DFT results

Within HSE06 hybrid DFT, tetragonal WCu₂Ni in I4/mmm is found to have a unit cell volume (Z = 2) of 98.28 Å³. rhombohedral AlCu in R3̄m was studied in GGA-PBEsol, where its volume of the unit cell (hexagonal axes, Z = 3) equals 79.94 Å³.